- Sn4Ge4Se3STe4 in Cm: rev-vdW-DF2 volume of the conventional unit cell 874.8 Å³, number of atoms in the cell 32, volume per atom 27.34 Å³
- CsRh16Al12As4 in P4/mmm, #123: DFT-r2SCAN unit cell volume (33 atoms) 562.3 Å³